Calculated properties

chalcopyrite zinc tin phosphide, point defect H_i by r2SCAN with HSE06 band edges => zero phonon line (electron capture at charge 0) 0.92 eV, relaxation energy (electron capture at charge 0) 0.40 eV, mean phonon energy (electron capture at charge 0) 83 meV, classical barrier to nonradiative capture (electron capture at charge 0) 0.17 eV, emission peak if radiative (electron capture at charge 0) 0.52 eV, emission width at 300 K (electron capture at charge 0) 0.44 eV